W₇₆Si₂₄ glass
functional: DFT (r2SCAN)
remark: a learned potential made the glass; this method failed its lab check
thermal conductivity k at room temperature: 4.98 W m-1 K-1
300 K electronic heat conductivity λe: 4.46 W m-1 K-1
phonon thermal conductivity at room temperature: 0.53 W m-1 K-1